Computed values

Tl2MnF5·H2O (Cmcm)
functional: r²SCAN+U+rVV10
C44: 23.4 GPa
C55: 12.9 GPa
C66: 13.4 GPa